Calculated properties

| crystal | symmetry | system | functional | remark | result |
|---|---|---|---|---|---|
| AlGaMgTe2Se2 | #1 | holes | HSE06 + spin-orbit coupling | - | (PF/τ)_max (300 K) 13 ×10¹⁰ W/(m K² s); (PF/τ)_max (600 K) 30 ×10¹⁰ W/(m K² s); (PF/τ)_max (900 K) 38 ×10¹⁰ W/(m K² s) |
| Na3B3O4(OH)4 | Cc | electrons | r²SCAN + spin-orbit coupling | - | (PF/τ)_max (300 K) 3.1 ×10¹⁰ W/(m K² s); (PF/τ)_max (600 K) 8.6 ×10¹⁰ W/(m K² s); (PF/τ)_max (900 K) 16 ×10¹⁰ W/(m K² s) |
| Pt2ZrMgSb2 | #122 | electrons | r²SCAN + spin-orbit coupling | The undoped crystal's own electrons and holes change the coefficient by 10 μV/K or more up to 10¹⁸ per cm³ at 600 K and up to 10¹⁹ at 900 K, and the second set's often at heavier doping and lower temperature too. Those values, of which some even have their sign reversed, hang on the gap, and on giving electrons and holes the same relaxation time. HSE06 gives these bands a gap of 0.46 eV | (PF/τ)_max (300 K) 7.2 ×10¹⁰ W/(m K² s); (PF/τ)_max (600 K) 23 ×10¹⁰ W/(m K² s); (PF/τ)_max (900 K) 37 ×10¹⁰ W/(m K² s) |
| BaP4Te2 | #62 | electrons | r²SCAN + spin-orbit coupling | - | peak thermoelectric power factor per relaxation time at 300 K for a thermopower magnitude of 100 μV/K or more 4.1 ×10¹⁰ W/(m K² s) |
| Sc2CdS4 | #227 | electrons | r²SCAN + spin-orbit coupling | - | (PF/τ)_max (300 K) 2.2 ×10¹⁰ W/(m K² s); (PF/τ)_max (600 K) 5.9 ×10¹⁰ W/(m K² s); (PF/τ)_max (900 K) 11 ×10¹⁰ W/(m K² s) |
| Ga2SrSb2O7 | #155 | electrons | r²SCAN + spin-orbit coupling | - | (PF/τ)_max (300 K) 15 ×10¹⁰ W/(m K² s); (PF/τ)_max (600 K) 28 ×10¹⁰ W/(m K² s); (PF/τ)_max (900 K) 38 ×10¹⁰ W/(m K² s) |
| InIrSe3 | R-3 | electrons | r²SCAN + spin-orbit coupling | The undoped crystal's own electrons and holes change the coefficient by 10 μV/K or more up to 10¹⁹ per cm³ at 600 K and up to 10¹⁹ at 900 K, and the second set's often at heavier doping and lower temperature too. Those values hang on the gap, and on giving electrons and holes the same relaxation time. r2SCAN usually makes a gap too narrow. HSE06 gives these bands a gap of 0.73 eV | (PF/τ)_max (300 K) 8.5 ×10¹⁰ W/(m K² s); (PF/τ)_max (600 K) 20 ×10¹⁰ W/(m K² s); (PF/τ)_max (900 K) 30 ×10¹⁰ W/(m K² s) |
| Ti2ZrPb3O9 | #8 | electrons | HSE06 + spin-orbit coupling | - | (PF/τ)_max (300 K) 15 ×10¹⁰ W/(m K² s); (PF/τ)_max (600 K) 33 ×10¹⁰ W/(m K² s); (PF/τ)_max (900 K) 46 ×10¹⁰ W/(m K² s) |
| Ba7Cl2F12 | #174 | electrons | HSE06 + spin-orbit coupling | - | (PF/τ)_max (300 K) 3.4 ×10¹⁰ W/(m K² s); (PF/τ)_max (600 K) 9.1 ×10¹⁰ W/(m K² s); (PF/τ)_max (900 K) 14 ×10¹⁰ W/(m K² s) |
| TiZrBa2S6 | #166 | electrons | r²SCAN + spin-orbit coupling | The undoped crystal's own electrons and holes change the coefficient by 10 μV/K or more up to 10¹⁸ per cm³ at 300 K, up to 10¹⁹ at 600 K and up to 10²⁰ at 900 K, and the second set's often at heavier doping and lower temperature too. Those values hang on the gap, and on giving electrons and holes the same relaxation time. r2SCAN usually makes a gap too narrow. HSE06 gives these bands a gap of 0.64 eV | (PF/τ)_max (300 K) 5.2 ×10¹⁰ W/(m K² s); (PF/τ)_max (600 K) 13 ×10¹⁰ W/(m K² s); (PF/τ)_max (900 K) 21 ×10¹⁰ W/(m K² s) |
| β-MoGe2 | I4/mmm | electrons | HSE06 + spin-orbit coupling | - | (PF/τ)_max (300 K) 8.3 ×10¹⁰ W/(m K² s); (PF/τ)_max (600 K) 25 ×10¹⁰ W/(m K² s); (PF/τ)_max (900 K) 45 ×10¹⁰ W/(m K² s) |
| SrAu2GeSe4 | I222 | electrons | HSE06 + spin-orbit coupling | - | (PF/τ)_max (300 K) 8.1 ×10¹⁰ W/(m K² s); (PF/τ)_max (600 K) 19 ×10¹⁰ W/(m K² s); (PF/τ)_max (900 K) 29 ×10¹⁰ W/(m K² s) |
| Ag3AsO4 | #161 | holes | r²SCAN + spin-orbit coupling | The undoped crystal's own electrons and holes change the coefficient by 10 μV/K or more up to 10¹⁸ per cm³ at 300 K, up to 10²⁰ at 600 K and up to 10²⁰ at 900 K, and the second set's often at heavier doping and lower temperature too. Those values, of which some even have their sign reversed, hang on the gap, and on giving electrons and holes the same relaxation time. r2SCAN usually makes a gap too narrow. HSE06 gives these bands a gap of 1.40 eV | (PF/τ)_max (300 K) 17 ×10¹⁰ W/(m K² s); (PF/τ)_max (600 K) 22 ×10¹⁰ W/(m K² s); (PF/τ)_max (900 K) 21 ×10¹⁰ W/(m K² s) |
| ZrLi2F6 | #15 | holes | HSE06 + spin-orbit coupling | The holes are so heavy that they may hop rather than move in bands, which the calculation assumes | (PF/τ)_max (300 K) 10 ×10¹⁰ W/(m K² s); (PF/τ)_max (600 K) 12 ×10¹⁰ W/(m K² s); (PF/τ)_max (900 K) 12 ×10¹⁰ W/(m K² s) |
| Cd4MgS5 | #82 | electrons | HSE06 + spin-orbit coupling | - | (PF/τ)_max (300 K) 1.8 ×10¹⁰ W/(m K² s); (PF/τ)_max (600 K) 5.0 ×10¹⁰ W/(m K² s); (PF/τ)_max (900 K) 9.0 ×10¹⁰ W/(m K² s) |
| BaSb2O6 | #162 | electrons | HSE06 + spin-orbit coupling | - | (PF/τ)_max (300 K) 2.8 ×10¹⁰ W/(m K² s); (PF/τ)_max (600 K) 7.6 ×10¹⁰ W/(m K² s); (PF/τ)_max (900 K) 14 ×10¹⁰ W/(m K² s) |